Simulation summary

Sr2SeCl2 (R-3m) was studied in r2SCAN+rVV10, where its cell volume (hexagonal axes) equals 463.9 Å³, its number of formula units Z equals 3 and its volume per atom equals 30.93 Å³.
IrFe (No. 129) was studied in DFT-r2SCAN, where its unit cell volume equals 52.64 Å³, its number of atoms in the cell equals 4 and its volume per atom equals 13.16 Å³.
Within PET-OMAD-S (machine-learned potential), Al₃GaN₄ (No. 8) is found to have a cell volume of 171.2 Å³ and a number of formula units Z of 2.
Within DFT-r2SCAN, YIn₂Sc₃N₆ (No. 164) is found to have a volume of the unit cell of 147.9 Å³, a number of formula units Z of 1 and a volume per atom of 12.33 Å³.
Within DFT-r2SCAN, BaPa4O10 (I4/mmm) is found to have a volume of the conventional unit cell (30 atoms) of 425.7 Å³.
CuTlO (No. 63) was studied in DFT (LDA), where its cell volume (Z = 4) equals 197.3 Å³ and its volume per atom equals 16.44 Å³.
bct In was studied in DFT-r2SCAN, where its unit cell volume equals 53.31 Å³ and its number of atoms in the cell equals 2.
Within DFT-r2SCAN, Ba₃Ge₂Si₂ (No. 71) is found to have a volume of the unit cell (14 atoms) of 410.9 Å³.
CoSr₂H₆ (No. 225) was studied in DFT-r2SCAN, where its cell volume V equals 405.0 Å³, its number of atoms in the cell equals 36 and its volume per atom equals 11.25 Å³.
Within MACE-MPA-0 (machine-learned potential), AgAl (P4/mmm) is found to have a cell volume V of 33.53 Å³, a number of formula units Z of 1 and a volume per atom of 16.76 Å³.
Within DFT-PBE, HfZrS4 (P4/mmm) is found to have a cell volume V (6 atoms) of 121.5 Å³ and a volume per atom of 20.24 Å³.
Within DFT-r2SCAN, RbCrSe2 (P-3m1) is found to have a volume of the conventional unit cell (Z = 1) of 99.98 Å³.
Li5MnPt6 (Immm) was studied in DFT-r2SCAN (remark: not the ground state), where its unit cell volume equals 331.4 Å³ and its number of formula units Z equals 2.
Within revTPSS, Tl₂Cs₂Br₃Cl₃ (No. 42) is found to have a cell volume of 1525 Å³ and a number of atoms in the cell of 40.
SnGeP2 (I-42d) was studied in DFT-PBEsol, where its unit cell volume equals 345.4 Å³ and its number of atoms in the cell equals 16.
BaAlBTiO6 (R3) was studied in DFT-PBE, where its unit cell volume (hexagonal axes, 30 atoms) equals 405.4 Å³.
Within DFT-r2SCAN, InSn₅Cu₃Au₃ (No. 156) is found to have a cell volume V (Z = 1) of 248.1 Å³ and a volume per atom of 20.67 Å³.
Within DFT-r2SCAN, Pd₂Mg (No. 62) is found to have a unit-cell volume (Z = 4) of 183.5 Å³ and a volume per atom of 15.29 Å³.
Within DFT-PBEsol, Cd₃SeTe₂ (No. 119) is found to have a unit cell volume (Z = 2) of 385.8 Å³.
Mg3ZnO4 (P3m1) was studied in PBEsol+D3(BJ), where its cell volume V (8 atoms) equals 93.45 Å³.
Within DFT-PBE, Ta5PtB4 (Pmmn) is found to have a unit cell volume (20 atoms) of 250.0 Å³.
Within r2SCAN+SOC, NbZr₆ (No. 148) is found to have a conventional cell volume (hexagonal axes, Z = 3) of 469.6 Å³.
Within vdW-DF, MgSr₂BaO (No. 123) is found to have a unit-cell volume (Z = 1) of 161.0 Å³.
Within PBEsol+D3(BJ), BiSbS₂ (No. 156) is found to have a unit-cell volume of 293.3 Å³, a number of atoms in the cell of 12 and a volume per atom of 24.44 Å³.